Au2 Cu1 Pt3 [P-3m1], uniaxial ε_[1-100] = -1.5%, ε$_{⊥}$ = 0 by SevenNet-l3i5 (machine-learned potential) => lowest zone-center optical phonon frequency (negative if imaginary) 22.18 1/cm
Al1 As1 In2 P2 [Cm], pressure: 2 GPa by DFT-PBEsol => lowest zone-center optical phonon frequency (negative if imaginary) 38.90 1/cm
Ga2 S2 Te1 [Cc], +1.5% axial strain in the [100] direction by DFT-PBEsol => lowest zone-center optical phonon frequency (negative if imaginary) 50.28 1/cm
fluorite CeO$_{2}$, -1% isotropic strain within the (001) plane by DFT-PBEsol => lowest zone-center optical phonon frequency (negative if imaginary) 290.5 1/cm
Ag1 La1 O1 Se1 [P4/nmm], +1% axial strain in the [001] direction by DFT (r2SCAN) => lowest zone-center optical phonon frequency (negative if imaginary) 39.25 1/cm, mean electronic dielectric constant ε$_{∞}$ 6.701, zero-frequency electronic refractive index (directional average) 2.589
Na3SbO4 [I-43m] by SevenNet-l3i5+D3(BJ) (machine-learned potential) => lowest zone-center optical phonon frequency (negative if imaginary) -46.44 1/cm
C1 Mg1 Sc1 Sn1 Ti1 [Pmmm], uniaxial ε_[010] = +2.25%, ε$_{⊥}$ = 0 by MACE-MPA-0 (machine-learned potential) => lowest zone-center optical phonon frequency (negative if imaginary) 98.49 1/cm
Al2 Mo3 V6 Zn1 [Immm] by DFT-PBEsol => lowest zone-center optical phonon frequency (negative if imaginary) 77.91 1/cm
Pd1 Ta1 [P4/nmm], +0.8% axial strain in the [100] direction by EAM (force field) => lowest zone-center optical phonon frequency (negative if imaginary) 113.7 1/cm
Cd1 Ge4 Se5 [I4/mmm] by DFT (r2SCAN) => lowest zone-center optical phonon frequency (negative if imaginary) -111.5 1/cm
Ba3 S7 Sn2 [I4/mmm] by DFT-PBEsol => lowest zone-center optical phonon frequency (negative if imaginary) 29.04 1/cm
Cu3 La6 Ni1 [Amm2], +1% axial strain in the [010] direction by DFT (r2SCAN) => lowest zone-center optical phonon frequency (negative if imaginary) -37.20 1/cm
Al2 As1 Bi3 Ga1 In1 [Pm], pressure: 2 GPa by DFT (r2SCAN) => lowest zone-center optical phonon frequency (negative if imaginary) 13.85 1/cm
Ga2 La1 Sc1 [P4/mmm], +1% axial strain in the [001] direction by HISS => lowest zone-center optical phonon frequency (negative if imaginary) 85.71 1/cm
Ge1 Sn1 Sr2 Zn2 [P-6m2] by MACE-MPA-0 (machine-learned potential) => lowest zone-center optical phonon frequency (negative if imaginary) 44.04 1/cm
Ag2 As1 Ba2 Sn1 [P-6m2] by MACE-MPA-0 (machine-learned potential) => lowest zone-center optical phonon frequency (negative if imaginary) 50.61 1/cm